Ca₃MgF₈ (Immm); r2SCAN; unit cell volume (Z = 2) 348.0 Å³
UAu₂Sn (R3̄m); CHGNet 0.3.0 (machine-learned potential); unit-cell volume (hexagonal axes) 268.5 Å³; number of formula units Z 3
ordered Hf₀.₂₅Zr₀.₇₅O₂ (Pm3̄m); SevenNet-l3i5 (machine-learned potential); unit cell volume 135.2 Å³; number of atoms in the cell 12; volume per atom 11.26 Å³
KNa₂BP₂ (C2/m); r²SCAN+rVV10; cell volume 301.1 Å³; number of atoms in the cell 12
Li₂CuGe (F4̄3m); r2SCAN; volume of the conventional unit cell (16 atoms) 206.4 Å³; volume per atom 12.90 Å³
lithium potassium sulfate (KLiSO₄) (I4̄); HSE06; volume of the conventional unit cell 205.5 Å³; number of formula units Z 2; volume per atom 14.68 Å³
Au3VS3Se (R3m); r2SCAN; cell volume (hexagonal axes) 608.7 Å³; number of formula units Z 3
La₅TcSn₂ (Pnma); r²SCAN+rVV10; volume of the unit cell (Z = 4) 1004 Å³
Hf3NbO8 (P-4m2); PBE; volume of the conventional unit cell (Z = 1) 133.2 Å³
Nb₆InSn (Pm3̄); MS2; cell volume 146.9 Å³; number of atoms in the cell 8
Ga₅AlP₆ (Pm); PBEsol; cell volume (Z = 1) 241.8 Å³
double perovskite MgLa₂ZrO₆; PBEsol; unit cell volume 261.2 Å³; number of formula units Z 2